| formula | space group | functional | result |
|---|---|---|---|
| AsH₃₆Li₃N₁₂Se₄ | I4̄3m | r2SCAN+rVV10 | field gradient's asymmetry (N) 0.13; quadrupole coupling size (N) 3.58 MHz; highest NQR line (N) 2.80 MHz; field gradient Vzz (Se) 51.4 ×10²¹ V/m²; field gradient's asymmetry (Se) 0.00 |
| 1L SnSe contacted by Cd(0001) | - | r2SCAN+rVV10 | unrelaxed work of separation 0.552 J/m²; spacing 3.15 Å; work function of the contact 3.92 eV; change of vacuum level on adding the sheet 0.0246 eV |
| CeK₃S₈Sm₃ | R3̄m | r2SCAN+rVV10 | nearest neighbours (Ce–S) 2.74 Å; nearest neighbours (Sm–S) 2.81 Å; nearest neighbours (K–S) 3.19 Å |
| GaZn | P4/mmm | DFT-r2SCAN | colour CIELAB (L*) 95; colour CIELAB (a*) 0.00; colour CIELAB (b*) -1; colour CIELAB (C*) 1 |